Calculated properties

Crystal & Space group & Functional & Remark & Result \\
\hline
Hg$_{2}$Ti$_{4}$N$_{3}$ & #166 & r2SCAN meta-GGA & - & magnetic moment 0.00 μB per formula unit \\
RuHfSr$_{2}$O$_{6}$ & No. 123 & WC & another spin order may be lower & total magnetic moment 1.84 μB/formula unit \\
Li$_{2}$Ni$_{2}$O$_{3}$ & #47 & r2SCAN meta-GGA & - & total spin moment per formula unit 0.00 μB \\
Ba3WInP4 & I4/mcm & r2SCAN meta-GGA & - & net magnetic moment per f.u. 0.79 μ_B \\
LaGeBi & #63 & r²SCAN+rVV10 & - & magnetic moment 0.00 μB/formula unit \\
antiperovskite Li$_{3}$OBr & #221 & r²SCAN+D4 & - & magnetic moment 0.00 μB/formula unit \\
SmMn$_{2}$Ga$_{2}$ & #139 & HSE06 hybrid DFT & not the ground state & total spin moment 12.57 μB per formula unit \\
La4IrCu2Si3HI & R3m & r2SCAN meta-GGA & - & magnetic moment per formula unit 0.37 μB \\
La2Pr2O4Se3 & Amm2 & HSE06 hybrid DFT & 4f moments left out & total spin moment per formula unit 0.00 μB \\
WSiP3 & P-3m1 & r²SCAN+D4 & - & net magnetic moment 0.00 μB/formula unit \\
Ni$_{9}$Be$_{2}$Ge$_{4}$ & #121 & r2SCAN meta-GGA & - & total magnetic moment per formula unit 0.00 μB \\
Ca4Pd2Pt3Au3 & C2/m & r2SCAN meta-GGA & - & total spin moment 0.00 μB/formula unit \\
Zr$_{3}$Ti$_{2}$Mn$_{3}$ & #160 & r2SCAN meta-GGA & - & total magnetic moment 0.00 μB per formula unit \\
MnRhAs & #186 & DFT (PBEsol) & another spin order may be lower & total magnetic moment 3.37 μB per formula unit \\
PtNb$_{8}$S$_{20}$ & #12 & r²SCAN+rVV10 & - & net moment per formula unit 0.00 μB \\
La$_{2}$CoMnO$_{6}$ & #148 & r²SCAN+rVV10 & - & net magnetic moment per f.u. 6.0 μ_B \\
ScPtSn & #190 & DFT (PBEsol) & - & total magnetic moment 0.00 μB per formula unit \\
Rb$_{2}$Po$_{2}$O$_{5}$ & #46 & r2SCAN meta-GGA & - & net magnetic moment 0.00 μB per formula unit \\
(NH$_{4}$)$_{3}$RbSn$_{4}$Cl$_{8}$F$_{4}$ & #1 & HSEsol & - & total magnetic moment 0.00 μB/formula unit \\
SmZn$_{5}$ & #191 & r²SCAN+rVV10 & 4f moments left out & total magnetic moment 0.00 μB per formula unit \\
FeCo$_{3}$Ni$_{12}$ & #123 & r2SCAN meta-GGA & another spin order may be lower & magnetic moment 17.32 μB/formula unit \\
RuRhCo2 & Cmmm & DFT (PBE) & another spin order may be lower & net moment per formula unit 2.01 μB \\
CsNaCrO$_{4}$ & #143 & r2SCAN meta-GGA & - & total spin moment 0.00 μB/formula unit \\
Hf$_{2}$Ti$_{2}$N$_{3}$ & #12 & r2SCAN meta-GGA & - & total magnetic moment 0.00 μB/formula unit \\
VFeMo$_{6}$B$_{8}$ & #8 & HSE06 hybrid DFT & another spin order may be lower & total magnetic moment 3.78 μB per formula unit \\
HgIrF$_{6}$ & #148 & optB86b-vdW & other calculations of this phase find no net moment & total magnetic moment 1.01 μB per formula unit \\
alpha-Cs2CdI4 & P21/m & r²SCAN+rVV10 & - & total magnetic moment 0.00 μB per formula unit \\
MnAs2O6 & P-31m & LDA+U & other calculations of this phase find no net moment & magnetic moment 5.00 μB per formula unit \\
NaErO2 & R-3m & DFT (PBEsol) & other calculations of this phase find no net moment & magnetic moment per formula unit 3.0 μB \\
K4WMoTc2O12 & I41/amd & r²SCAN+rVV10 & - & total magnetic moment per formula unit 0.00 μB \\
GaCl & #225 & DFT (PBE) & - & magnetic moment 0.00 μB per formula unit \\
Hf$_{2}$ZrO$_{6}$ & #14 & r2SCAN meta-GGA & - & net moment per formula unit 0.00 μB \\